Simulation summary

Q: What does r²SCAN give for SrZn11Ga (space group C2/m)?
A: The states at the Fermi level per eV per atom of its element (Sr 4d) is 0.51, the states at the Fermi level per eV per atom of its element (Zn 3d) is 0.006, the states at the Fermi level per eV per atom of its element (Ga 4s) is 0.037 and the states at the Fermi level per eV per atom of its element (Ga 4p) is 0.25.

Task: estimate the r2SCAN+U result for PdNiO$_3$ (space group Imm2, #44).
Answer: states at the Fermi level 0.049 per eV per atom

Task: estimate the vdW-DF-cx result for Co2Ag (space group I4/mmm).
Answer: density of states within about 0.2 eV of the Fermi level 0.815 states/eV per atom, mean Fermi velocity 3.624 10⁵ m/s, spin polarisation near the Fermi level -61.63 % and largest spin moment on one atom 1.602 μB

Task: estimate the PET-OMat-S (machine-learned potential) result for Al$_4$SnRhSc (space group P4/mmm, #123).
Answer: formation energy -0.6 eV/atom

Q: What does r²SCAN give for the (011) surface of TcP3 (space group Pnma) (ending in P over TcP2)?
A: The tensile surface stress averaged over directions is 0.4 N/m.

Q: What does r²SCAN give for InIrLa$_2$C (space group P4/mmm, #123)?
A: The colour CIELAB (L*) is 79, the colour CIELAB (a*) is 3, the colour CIELAB (b*) is 9 and the colour CIELAB (C*) is 10.

Task: estimate the PBEsol+U result for Zn3S2Se (space group R3m) (+3% biaxial strain in the (0001) plane).
Answer: energy relative to the unstrained cell 14.97 meV/atom and mean in-plane stress, positive in tension 4.051 GPa

Task: estimate the SevenNet-l3i5 (machine-learned potential) result for Ga$_5$AlCo$_4$Rh$_2$ (space group I4/mmm, #139).
Answer: lowest optical phonon at the zone centre (negative if imaginary) 85.77 cm⁻¹

Q: What does HSE06 with spin-orbit coupling, on the junction's k-mesh give for InAlAs2 (space group R3m) (donors: 5, acceptors: 5, bias: 0.3)?
A: The theoretical band gap of the junction's crystal, with spin-orbit coupling is 1.21 eV.

Task: estimate the r²SCAN result for YBi15O24 (space group Pm).
Answer: mean electron effective mass 0.37 m_e

Q: What does r²SCAN give for Bi$_2$BaO$_6$ (space group Fddd, #70) (remark: elastically unstable)?
A: The elastic constant (C11) is 152 GPa, the elastic constant (C12) is 55.0 GPa, the elastic constant (C13) is 48.5 GPa, the elastic constant (C22) is 102 GPa, the elastic constant (C23) is 72.5 GPa and the elastic constant (C33) is 152 GPa.

Q: What does r²SCAN give for Zn$_2$Au$_5$Cd (space group I4/mmm, #139)?
A: The density is 14.90 g/cm³, the mean distance to the nearest neighbour is 2.817 Å, the lattice constant a is 6.697 Å, the lattice constant c is 6.103 Å and the mean distance from the Au site to its 14 nearest neighbours is 3.002 Å.

Q: What does r2SCAN+D3(BJ) give for a two-dimensional (2D) nanosheet of NiSe$_2$ (space group P$\bar{3}$m1, #164) (3-layer-thick film)?
A: The cleavage energy is 0.7 J/m2.

Q: What does r2SCAN+rVV10 give for Co$_2$FeGa(110) (Fm$\bar{3}$m) grown on Sc$_2$Te$_3$(001) (Fddd) (remark: this method failed a lab check: work of separation)?
A: The work of separation is 1.82 J/m².

Task: estimate the r2SCAN+U result for CrMgTl$_2$F$_6$ (space group I4/mmm, #139).
Answer: net magnetic moment 0.4 μB/atom

Task: estimate the r²SCAN result for a Ni$_5$Mg$_2$B$_4$(001) slab (space group C2/m, #12) (NM calculation).
Answer: surface energy 1.2 J/m2